{"formula": "MgNiCo3O8 (magnesium nickel cobalt oxide)", "sg": "No. 166", "case": "at T = 300 K", "xc": "r²SCAN+U", "median vg (heat carriers, highest-κ direction) [km s⁻¹]": 3.5, "τ_median of heat carriers along the axis of largest κ [ps]": 12}
{"formula": "intermetallic Sc4PtAgAu2", "sg": "No. 166", "xc": "r2SCAN", "ε2 at 0.5 eV excluding the intraband (Drude) term": 61, "ε2 at 0.75 eV excluding the intraband (Drude) term": 46, "ε2 at 1 eV excluding the intraband (Drude) term": 22, "ε2 at 1.25 eV excluding the intraband (Drude) term": 12, "ε2 at 1.5 eV excluding the intraband (Drude) term": 8.2, "ε2 at 2 eV excluding the intraband (Drude) term": 6.5}
{"formula": "Li2MgHfSe4 (lithium magnesium hafnium selenide)", "sg": "No. 10", "xc": "r²SCAN shifted to the HSE06 gap", "n (E ∥ b, λ = 589 nm)": 2.56, "n(589 nm) at 37° from c": 2.70, "index of refraction at 18° to the a-axis for a wavelength of 589 nm": 2.95}
{"formula": "amorphous Si80B20 oxynitride with 72% N", "xc": "r2SCAN", "remark": "a learned potential made the glass", "static relative permittivity εr": 6.903}
{"formula": "intermetallic VRhPdZn", "sg": "No. 99", "xc": "r2SCAN", "PDOS(EF) of vanadium 3d orbitals per eV per atom of V": 0.95, "PDOS(EF) of rhodium 4d orbitals per eV per atom of Rh": 0.31, "PDOS(EF) of palladium 4d orbitals per eV per atom of Pd": 0.20, "PDOS(EF) of zinc 3d orbitals per eV per atom of Zn": 0.008}
{"formula": "α-AuSe", "sg": "C2/m", "xc": "r²SCAN+rVV10", "abs. cross section per particle volume (small sphere in water, 400–700 nm) [μm²/μm³]": 12, "abs. cross section per particle volume (small sphere in water, 700–1350 nm) [μm²/μm³]": 1.9}
{"formula": "hexagonal WSe2(0001)/cubic BP(111)B interface", "xc": "r²SCAN+rVV10", "work of separation per unit area [J/m2]": 0.46, "d_min (film–substrate) [angstrom]": 3.49, "interfacial dipole shift [eV]": -0.60}
{"formula": "intermetallic La5GaAl2", "sg": "No. 140", "xc": "r2SCAN", "shear modulus [GPa]": 21.6, "Young modulus [GPa]": 55.4, "Poisson ratio (ν)": 0.28, "mass density [g/cm^3]": 5.64, "modulus of hydrostatic compression [GPa]": 41.7, "universal elastic anisotropy index": 0.56}
{"formula": "diindium pentatelluride", "sg": "No. 12", "case": "electron carriers", "xc": "r²SCAN + SOC", "remark": "The undoped crystal's own electrons and holes change the coefficient by 10 μV/K or more up to 10¹⁸ per cm³ at 900 K, and the second set's often at heavier doping and lower temperature too. Those values hang on the gap, and on giving electrons and holes the same relaxation time. r2SCAN usually makes a gap too narrow", "S (900 K, doping 1e+18 cm⁻³) [uV/K]": -398, "S (900 K, doping 1e+19 cm⁻³) [uV/K]": -388, "S (900 K, doping 1e+20 cm⁻³) [uV/K]": -212, "S (900 K, doping 1e+21 cm⁻³) [uV/K]": -82}
{"formula": "ZnGa2GeN4", "sg": "No. 121", "case": "at T = 600 K", "xc": "r2SCAN", "frequency below which phonons contribute 50% of κL [1/cm]": 92, "frequency below which phonons contribute 90% of κL [1/cm]": 212}
{"formula": "Ga3AlSe4 (gallium aluminum selenide)", "sg": "No. 186", "case": "at T = 300 K", "xc": "r²SCAN+rVV10", "median vg (heat carriers, highest-κ direction) [km s⁻¹]": 1.8, "τ_median of heat carriers along the axis of largest κ [ps]": 40}
{"formula": "defect chalcopyrite zinc gallium telluride", "case": "Te antisite on the Zn site (TeZn)", "xc": "r²SCAN+rVV10 with HSE06 band edges", "zero-phonon line energy E_ZPL for capture of a hole by the defect with charge -1 [eV]": 1.20, "lattice reorganization energy λ (h⁺ capture, initial q = -1) [eV]": 0.52, "mean phonon energy of the q → q + 1 hole-capture transition with q = -1 [meV]": 11, "classical hole capture barrier (q = -1) [eV]": 0.22, "emission peak energy for radiative hole capture in charge state -1 [eV]": 0.68, "luminescence band width at 300 K for capture of a hole by the defect with charge -1 [eV]": 0.39}
{"formula": "RbNa2PdO2 (rubidium sodium palladium oxide)", "sg": "No. 58", "xc": "r²SCAN shifted to the HSE06 gap", "real part of the refractive index for E ∥ a at 589 nm": 2.06, "n (E ∥ b, λ = 589 nm)": 1.99, "nc(589 nm)": 1.96}
{"formula": "LaNbO4", "sg": "I41/a", "case": "at 300 K", "xc": "r2SCAN", "median MFP of heat-carrying phonons [nm]": 8.6, "thermal-conductivity-weighted median phonon group velocity [km s⁻¹]": 2.7, "median relaxation time τ of the heat carriers [ps]": 2.7}
{"formula": "MgCd4Te5 (magnesium cadmium telluride)", "sg": "No. 160", "case": "Cd antisite on the Te site (CdTe), on the 3a site, fractional coordinates 0, 0, 0.75", "xc": "r²SCAN+rVV10 with HSE06 band edges", "remark": "further charges may be stable", "(2+/0) CTL above the VBM [eV]": 0.83, "(2+/0) CTL below the CBM [eV]": 0.95, "(0/-) CTL above the VBM [eV]": 1.64, "(0/-) CTL below the CBM [eV]": 0.14}
{"formula": "Be5ZnAs2Se3", "sg": "No. 44", "xc": "r²SCAN+rVV10", "signed distance to the hull of all other phases (positive above) [meV per atom]": 33, "cohesive energy Ec [eV per atom]": 3.78}
{"formula": "Ba3YN3", "sg": "C2/m", "xc": "r2SCAN", "ΔEf [eV per atom]": -0.8}
{"formula": "K2LiBO3", "sg": "No. 5", "xc": "r2SCAN", "potassium 3p occupation number per atom": 5.9, "normalized first moment of the occupied K 3p projected density of states about the VBM [eV]": -12.54, "boron 2p occupation number per atom": 1.1, "normalized first moment of the occupied B 2p projected density of states about the VBM [eV]": -3.77, "oxygen 2p occupation number per atom": 5.1, "normalized first moment of the occupied O 2p projected density of states about the VBM [eV]": -2.15}
{"formula": "ScZr3N4 (scandium zirconium nitride)", "sg": "No. 221", "xc": "r²SCAN, with faces that a learned potential relaxed and DFT didn't", "formation energy of a 5 nm nanoparticle from MLIP-relaxed slabs (no DFT relaxation) [eV per atom]": -1.817}
{"formula": "calcite-type GaBO3", "sg": "R-3c", "case": "temperature: 300", "xc": "r2SCAN", "r2SCAN Boltzmann-transport lattice thermal conductivity κl along the best-conducting direction at 300 K [W/m-K]": 17.49, "isotopically pure average lattice thermal conductivity at 300 K (r2SCAN, BTE) [W/m-K]": 17.45, "relative weight of four-phonon processes in the scattering of heat-conducting phonons at 300 K (r2SCAN Boltzmann transport) [%]": 2.9, "Λ50 at 300 K (phonon BTE, r2SCAN) [nm]": 38.9, "κL along a at 300 K (BTE, r2SCAN) [W/m-K]": 16.91, "lattice thermal conductivity along the b axis at 300 K (BTE, r2SCAN) [W/m-K]": 16.91}
{"formula": "P21/m NbSe3(001) on Fddd Sc2Te3(001)", "xc": "r²SCAN+rVV10", "remark": "this method failed a lab check: work of separation", "work of separation per unit area [J/m2]": 0.449}
{"formula": "Rb2FeCl4 (rubidium iron chloride)", "sg": "No. 139", "xc": "r²SCAN+U+rVV10 shifted to the HSE06 gap", "RI (long-wavelength limit)": 1.69, "high-frequency relative permittivity": 2.86, "refractive index at 589 nm": 1.72, "Δn (long-wavelength limit)": 0.007, "birefringence Δn at 589 nm": 0.007, "Vd": 37}
{"formula": "UFe2Ge2 (uranium iron germanide)", "sg": "No. 139", "xc": "r2SCAN", "ε2 at 0.5 eV excluding the intraband (Drude) term": 33, "ε2 at 0.75 eV excluding the intraband (Drude) term": 38, "ε2 at 1 eV excluding the intraband (Drude) term": 33, "ε2 at 1.25 eV excluding the intraband (Drude) term": 25, "ε2 at 1.5 eV excluding the intraband (Drude) term": 21, "ε2 at 2 eV excluding the intraband (Drude) term": 16}
{"formula": "TlInS (thallium indium sulfide)", "sg": "No. 12", "xc": "LDA", "density of electronic states g(E) within roughly 0.2 eV on either side of the Fermi level [states/eV per atom]": 0.154}
{"formula": "LiAgF4 (lithium silver fluoride)", "sg": "No. 15", "xc": "r2SCAN", "K/G": 1.86, "longitudinal speed of sound [km s⁻¹]": 4.00, "transverse sound velocity [km s⁻¹]": 2.24, "average sound speed v_avg [km s⁻¹]": 2.49, "characteristic Debye temperature Θ [K]": 324, "κph,min [W/m-K]": 0.90}
{"formula": "RbCeMgCl6 (rubidium cerium magnesium chloride)", "sg": "No. 163", "xc": "r²SCAN+U", "Ce magnetic moment [μ_B]": 0.99}
{"formula": "Ag2CuSbS4", "sg": "I-4", "xc": "r2SCAN", "ΔEf [eV per atom]": -0.2}
{"formula": "Ag2MnCl4", "sg": "I-42m", "xc": "r²SCAN+U+rVV10", "average spin moment per Mn atom including induced moments [μ_B]": 5}
{"formula": "ZrSnF6 (zirconium tin fluoride)", "sg": "No. 13", "case": "(011)-oriented surface, top layer F (out of ZrF), then F, F, Zr (out of ZrF) and SnF", "xc": "r²SCAN+rVV10", "surface energy per unit area [J/m2]": 0.4}
{"formula": "juangodoyite Na2Cu(CO3)2", "sg": "P21/c", "xc": "r²SCAN+U", "⟨q_Bader⟩(Na) [e]": 0.90, "⟨q_Bader⟩(Cu) [e]": 1.23, "⟨q_Bader⟩(C) [e]": 2.36, "⟨q_Bader⟩(O) [e]": -1.29}
{"formula": "RbHgClF2", "sg": "No. 123", "xc": "r²SCAN shifted to the HSE06 gap", "RI (long-wavelength limit)": 1.74, "high-frequency relative permittivity": 3.03, "refractive index at 589 nm": 1.79, "Δn (long-wavelength limit)": 0.150, "birefringence Δn at 589 nm": 0.173, "photon energy at which the direct absorption coefficient reaches 1 μm⁻¹ [eV]": 3.81}
{"formula": "cubic antiperovskite Mg3SbN", "xc": "the study of doping limits (r²SCAN, against HSE06's band edges)", "n-type dopability limit below the conduction-band minimum (CBM) [eV]": -0.42, "p-type doping limit above the VBM [eV]": -0.32, "larger of the n-type and p-type doping limits [eV]": -0.32}